Calculated properties

Calculations on Bi2S4Sr (Cmcm, no. 63) with r²SCAN+rVV10 yield a computed least direct gap with spin-orbit coupling of 0.51 eV.
Calculations on the (102) surface plane of BiSn2Sr5 (I4/mcm, no. 140) with r2SCAN yield a surface energy of 0.61 J/m².
With r2SCAN, we obtain for a neutral Ru monovacancy in 6H-perovskite Ba3LaO9Ru2 (30-atom simulation cell) (remark: doubtful: the run may have ended in a false, metastable or unconverged electronic or spin state) a computed widest gap near the Fermi level of 0.345 eV.
With r2SCAN, we obtain for CoCuGe2Ni (Pmma, no. 51) a computed band gap of 0.00 eV.
Calculations on Ca hopping between interstitial positions in Ca4IrO6 (R-3c, no. 167) (path: the easiest) with r²SCAN on a learned potential's paths yield a migration barrier of 0.62 eV.
With r²SCAN+rVV10 with HSE06 band edges, we obtain for a Si2CN4(100)/InGaAs2(100) [zincblende (110)] stack a valence offset (film less substrate) of -1.49 eV and a conduction offset (film less substrate) of 3.72 eV.
Calculations on In3Ti5 (Fmmm, no. 69) with r2SCAN yield a largest spin moment within a sphere of 0.96 μB.
Calculations on Bi2PtSr (Cmmm, no. 65) with r²SCAN+rVV10 yield an interband ε2 (3 eV) of 11 and an interband ε2 (5 eV) of 7.8.
With HSE06 + SOC, we obtain for p-type conduction in BaO8PtS2 (C2/m, no. 12) (remark: The holes are so heavy that they may hop rather than move in bands, which the calculation assumes) a Seebeck coefficient at 300 K (doping 1e+18 per cm³) of 752 μV/K, a Seebeck coefficient at 300 K (doping 1e+19 per cm³) of 554 μV/K, a Seebeck coefficient at 300 K (doping 1e+20 per cm³) of 355 μV/K and a Seebeck coefficient at 300 K (doping 1e+21 per cm³) of 151 μV/K.
With r²SCAN+rVV10 with HSE06 band edges, we obtain for P6/mmm YSi2(10-10) on P63/mmc BaAgSb(0001), fit 2 (remark: this method failed a lab check: a barrier's change between two metals on one substrate) an electron barrier of 0.822 eV and a hole barrier of -0.467 eV.
With G0W0+BSE, we obtain for Al3O6Sc (R-3, no. 148) a binding energy of the lowest direct exciton of 0.969 eV, an energy of the lowest bright exciton of 6.384 eV and a refractive index at 589 nm with excitons of 1.825.
Calculations on Au5Pd6Y (Cmmm, no. 65) with r2SCAN yield a formation energy of -0.39 eV per atom.
Calculations on non-crystalline Zn–Ga–Si–Sn–O (16.1 at.% Zn, 9.7 at.% Ga, 8.5 at.% Si, 6 at.% Sn and 59.7 at.% O) with r²SCAN+rVV10 (remark: a learned potential made the glass) yield a Cahill-Pohl minimum thermal conductivity at 300 K of 0.95 W/(m K), a Cahill-Pohl minimum thermal conductivity at high temperature of 1.1 W/(m K), a longitudinal speed of sound of 5.13 km/s and a transverse speed of sound of 2.63 km/s.
Calculations on CsF6KLuNa (I-4, no. 82) with r2SCAN yield a highest zone-centre vibration of the computed cell of 491.1 cm⁻¹.
With r2SCAN, we obtain for HfNiPTa (P2_1/m, no. 11) an elastic constant (C11) of 381 GPa, an elastic constant (C12) of 140 GPa, an elastic constant (C13) of 119 GPa, an elastic constant (C22) of 339 GPa, an elastic constant (C23) of 173 GPa and an elastic constant (C33) of 306 GPa.
With r2SCAN, we obtain for BiGaO3 (Pmc2_1, no. 26) an elastic constant (C44) of 48.6 GPa, an elastic constant (C55) of 59.7 GPa and an elastic constant (C66) of 84.6 GPa.
Calculations on Mg5MnSb4 (P3m1, no. 156) with r²SCAN+rVV10 yield a distance to the next valence band of its spin of 0.05 eV.
With r2SCAN, we obtain for Ti2SnC MAX phase (P63/mmc) an absorption of a small sphere in water (400 to 700 nm) of 13 μm²/μm³ and an absorption of a small sphere in water (700 to 1350 nm) of 6.6 μm²/μm³.
With PBEsol+U, we obtain for MnPS3 (R-3) a highest polar longitudinal frequency of 588 cm-1.
Calculations on Nb on the Ti site in rutile titanium dioxide (P4_2/mnm, no. 136) with HSE06 (remark: sensitive to the host's soft mode) yield a net spin moment (charge +1) of 0 μB and a net spin moment (charge 0) of 1 μB.
Calculations on CrHfN (P4/nmm, no. 129) with r2SCAN yield a mean interband ε2 from 800 to 2500 nm of 23.
Calculations on N on O's site in Y3O4Br (Cmcm) (site 8f at 0 0.27 0.09) with r²SCAN with HSE06 band edges yield a unpaired electrons (charge +3) of 2, a unpaired electrons (charge +2) of 1, a unpaired electrons (charge +1) of 0.00, a unpaired electrons (charge 0) of 1 and a unpaired electrons (charge -1) of 0.00.
With r2SCAN, we obtain for Y4GaSbN (Cmcm) a magnetisation of 0.041 T and a spin polarisation at Fermi level of 30 %.
With r²SCAN+U, we obtain for the (110) surface of SrMgCrF7 (P21/c) a surface energy of 0.58 J/m².